Computed values

Within r2SCAN, ZrMn2BC (Cmcm) is found to have an average spin moment per Mn atom including induced moments of 1.84 Bohr magnetons.